Calculated properties

Compound & Space group & Theory & Result \\
\hline
monoclinic Au₂Cu₂PdZn₂ & C2/m & PET-OMAD-S (machine-learned potential) & volume of the unit cell 197.0 Å³; number of formula units Z 2 \\
orthorhombic Fe₂P₂TaV & Pmn2₁ & GGA-PBEsol & volume of the unit cell 142.3 Å³; number of formula units Z 2 \\
monoclinic Cu₃O₅SbSr & P2₁ & r²SCAN & volume of the unit cell (Z = 4) 554.8 Å³ \\
MnP-type NiSi & Pnma & GGA-PBEsol & volume of the unit cell 94.46 Å³; number of formula units Z 4; volume per atom 11.81 Å³ \\
cubic LaLiNbO₆Ti & F4̄3m & GGA-PBEsol & volume of the unit cell (40 atoms) 478.5 Å³ \\
monoclinic FeSi₃ & P2₁/m & r²SCAN & volume of the unit cell (8 atoms) 109.0 Å³ \\
orthorhombic O₃SrZn₂ & Immm & rigid-ion Morse (force field) & volume of the unit cell (Z = 2) 144.9 Å³ \\
tetragonal BrI₄Na₅ & I4/mmm & PBEsol+D3(BJ) & volume of the unit cell 592.3 Å³; number of formula units Z 2 \\
Ti6Ga2O & Fm-3m & HISS+SOC & volume of the unit cell (36 atoms) 521.6 Å³ \\
trigonal NpO₆Pa₂ & P3̄m1 & r²SCAN & volume of the unit cell 123.4 Å³; number of formula units Z 1; volume per atom 13.71 Å³ \\
Be3Zn3Se4Te2 & P3m1 & GGA-PBEsol & volume of the unit cell 256.9 Å³; number of formula units Z 1; volume per atom 21.40 Å³ \\
orthorhombic CuSSb & Pnma & r²SCAN & volume of the unit cell (Z = 4) 269.6 Å³; volume per atom 22.47 Å³ \\
rhombohedral BaIrLa₂ & R3̄m & GGA-PBEsol & volume of the unit cell (hexagonal axes) 461.5 Å³; number of formula units Z 3 \\
CsAg2PS4 & I-42m & GGA-PBEsol & volume of the unit cell (16 atoms) 373.1 Å³ \\
YZrPd2Sb2 & P-3m1 & HSE & volume of the unit cell (6 atoms) 126.7 Å³; volume per atom 21.12 Å³ \\
rhombohedral La₂O₆RuTi & R3̄ & GGA-PBE & volume of the unit cell (hexagonal axes, Z = 3) 373.7 Å³ \\
trigonal CeLi₃Sb₂ & P3̄m1 & r²SCAN & volume of the unit cell (Z = 1) 137.1 Å³ \\
tetragonal Ag₄BaMg₂Sr₅ & I4/mmm & rev-vdW-DF2 & volume of the unit cell (24 atoms) 783.4 Å³ \\
rhombohedral GaPdPt₂Sc₄ & R3̄m & r2SCAN-L & volume of the unit cell (hexagonal axes) 435.4 Å³; number of formula units Z 3 \\
rhombohedral Bi₂Po₃ & R3̄m & rev-vdW-DF2 & volume of the unit cell (hexagonal axes) 555.9 Å³; number of formula units Z 3; volume per atom 37.06 Å³ \\
ScBN2 & R-3m & GGA-PBEsol & volume of the unit cell (hexagonal axes) 98.87 Å³; number of formula units Z 3 \\
tetragonal CaP₂Si & I4̄2d & GGA-PBEsol & volume of the unit cell 334.9 Å³; number of formula units Z 4; volume per atom 20.93 Å³ \\
Pb2HfTiO6 & P4/mmm & GGA-PBE & volume of the unit cell 133.6 Å³; number of formula units Z 1; volume per atom 13.36 Å³ \\
tetragonal InPPd₅ & P4/mmm & vdW-DF2 & volume of the unit cell 123.0 Å³; number of formula units Z 1; volume per atom 17.57 Å³ \\